DFT results

Within rev-vdW-DF2, monoclinic Al₂Ge₂TeSe (P2/m, No. 10) is found to have a unit cell volume of 319.1 Å³ and a number of formula units Z of 2.